DFT results

LiNb6Cl19 (Pmma)
functional: r2SCAN+rVV10
principal EFG component V_zz at the Li site: 0.057 ×10²¹ V/m²
electric field gradient asymmetry η at the lithium nucleus: 0.39
absolute value of eQV_zz/h at the lithium nucleus: 0.055 MHz
position of the highest-frequency peak in the lithium NQR spectrum: 0.028 MHz

Tl2InP2S7 (C2/m)
functional: r2SCAN+rVV10
principal EFG component V_zz at the Tl site: 3.93 ×10²¹ V/m²
electric field gradient asymmetry η at the thallium nucleus: 0.56
principal EFG component V_zz at the In site: -7.87 ×10²¹ V/m²
electric field gradient asymmetry η at the indium nucleus: 0.24
absolute value of eQV_zz/h at the indium nucleus: 147 MHz
position of the highest-frequency peak in the indium NQR spectrum: 24.4 MHz

LaAu3F12 (#167)
functional: r2SCAN meta-GGA
principal EFG component V_zz at the La site: -2.81 ×10²¹ V/m²
electric field gradient asymmetry η at the lanthanum nucleus: 0.00
absolute value of eQV_zz/h at the lanthanum nucleus: 14.0 MHz
position of the highest-frequency peak in the lanthanum NQR spectrum: 3.00 MHz

O (#136)
functional: r2SCAN+rVV10
principal EFG component V_zz at the O site: 14.2 ×10²¹ V/m²
electric field gradient asymmetry η at the oxygen nucleus: 0.01
absolute value of eQV_zz/h at the oxygen nucleus: 8.79 MHz
position of the highest-frequency peak in the oxygen NQR spectrum: 2.64 MHz